DFT results

Formula  Space group  Functional  Average atomic basin volume of scandium from Bader analysis [Å3]  Average atomic basin volume of iridium from Bader analysis [Å3]  Average atomic basin volume of palladium from Bader analysis [Å3]  Average atomic basin volume of silver from Bader analysis [Å3]
Sc₄IrPd₂Ag  R3̄m, No. 166  r2SCAN  10.8  27.7  24.5  24.4